Cr$_4$HfSc in F222 was studied in r²SCAN, where its calculated E$_g$^SOC equals 0.00 eV.
IrRuTe$_4$ in P2/m was studied in r²SCAN, where its calculated E$_g$^SOC equals 0.00 eV.
ordered W$_{0.75}$Mo$_{0.25}$Te$_{0.5}$Se$_{0.5}$S in P3m1 was studied in HSE, where its calculated E$_g$^SOC equals 0.00 eV.
Within HSE, Pd4BBi in C2/c is found to have a calculated E$_g$^SOC of 0.00 eV.
Within HSE, AsBiK$_2$Zn$_2$ in P-6m2 is found to have a calculated E$_g$^SOC of 0.00 eV.
A random solid solution of BeSe$_{0.892}$S$_{0.108}$ in F-43m was studied in HSE, where its calculated E$_g$^SOC equals 3.38 eV and its calculated bowing parameter b of the energy gap equals 0.43 eV.
Within r²SCAN, AuMg$_2$Pd$_5$ in I4/mmm is found to have a calculated E$_g$^SOC of 0.00 eV.
Mo$_2$O$_8$W in P-3m1 was studied in r2SCAN+rVV10, where its calculated E$_g$^SOC equals 0.00 eV.